Calculated properties

CsFeSe2 (Ima2) by r²SCAN → average volume per atom 32.3 Å3/atom